1. KTiTaO5 [Pnma, orthorhombic]: r²SCAN heat of formation -3.06 eV per atom
2. Zr5Fe2Pd [I4/mcm]: r²SCAN (remark: metallic, and in good metals electrons carry most of the heat) Pugh's ratio B/G 4.14, speed of longitudinal sound waves 4.44 km/s, transverse acoustic velocity 1.90 km/s, average sound speed v_avg 2.14 km/s, ΘD 240 K, κ_min 0.64 W m-1 K-1
3. Ba2IrSbO6 [Fm-3m, cubic]: HSE06 computed smallest valence-to-conduction band separation at the same k-point 0.98 eV, computed band gap including spin-orbit coupling 1.08 eV, density 8.53 g/cm³, decomposition energy ΔEd (compound minus competing phases) 78 meV/atom
4. Sc4Rh2Ir [R-3m, rhombohedral]: r²SCAN unscreened Drude plasma energy 3.63 eV, lowest bare plasma energy over all polarisations 3.53 eV, lowest plasmon frequency 11.21 eV, LSPR quality factor −ε′/ε″ (λ = 633 nm) 0.34, solar energy absorption of an opaque layer 44 %, visible transmittance T_vis at a film thickness of 10 nm 34 %
5. Ba2AcPaAs4 [P2/m, monoclinic]: r2SCAN+rVV10 hole effective mass mh* at 14° to the [101] axis 0.29 mₑ, effective hole mass parallel to b 0.52 mₑ, hole effective mass mh* at 12° to the [10−1] axis 0.67 mₑ
6. La2AuNi2 [Immm, orthorhombic]: PBEsol minimum optical phonon frequency ω_min at the Γ point (imaginary modes negative) 84.73 cm-1
7. Cu2Al2TeS3 [C2, monoclinic], electrons: r2SCAN with spin–orbit coupling thermopower at 900 K for a doping level of 1e+18 cm⁻³ -496 μV K⁻¹, thermopower at 900 K for a doping level of 1e+19 cm⁻³ -303 μV K⁻¹, thermopower at 900 K for a doping level of 1e+20 cm⁻³ -148 μV K⁻¹
8. P-6m2 InSe(0001) on F-43m InP(111)B: r2SCAN+rVV10 ideal work of separation (W_sep) 0.351 J/m², smallest cross-interface atomic separation 2.68 Å, interfacial dipole -0.156 eV
9. Ba2RuIrGe2 [P-4m2]: r2SCAN+rVV10 Vzz at the Ba nucleus -2.06 ×10²¹ V/m², EFG asymmetry parameter η at the Ba site 0.40, Ba quadrupolar coupling magnitude 11.7 MHz, highest zero-field quadrupole resonance frequency of the Ba nuclei 6.02 MHz, EFG asymmetry parameter η at the Ru site 0.00
10. Rb3Pr2PmS6 [C2/m, monoclinic]: r2SCAN+rVV10 average net Bader charge per Rb atom 0.80 e, average net Bader charge per Pr atom 1.97 e, average net Bader charge per Pm atom 1.96 e, average net Bader charge per S atom -1.38 e
11. Ag3(PO4)2 [P1, triclinic]: r²SCAN electron band mass 2.50 mₑ
12. Cs3CaPb2Cl9 [P-3m1, trigonal]: r2SCAN shifted to the HSE06 gap with spin–orbit coupling long-wavelength refractive index 1.82, ion-clamped dielectric constant 3.33, refractive index at 589 nm 1.89, Δn(λ → ∞) 0.001, birefringence at a wavelength of 589 nm 0.001, Abbe number 16
13. Ni2ZnP2 [C2/m, monoclinic]: r²SCAN elastic stiffness constant C44 42.0 GPa, elastic stiffness constant C55 61.2 GPa, elastic stiffness constant C66 76.3 GPa, elastic stiffness constant C15 5.1 GPa, elastic stiffness constant C25 -10.5 GPa, elastic stiffness constant C35 1.4 GPa
14. Al4Si3 [R-3m, rhombohedral]: r²SCAN density 2.16 g/cm³, decomposition energy ΔEd (compound minus competing phases) 191 meV/atom, crystal binding energy relative to isolated atoms 3.86 eV per atom, density of states at the Fermi level 0.20 per eV per atom
15. Ag2Cd(CO3)2 [R-3]: HSE06 computed electronic band gap 3.07 eV
16. ScGeSbO6 [P42nm, tetragonal], vacant scandium site: r2SCAN with HSE06 band edges FWHM at 300 K of the luminescence from electron capture by a centre of charge -2 0.68 eV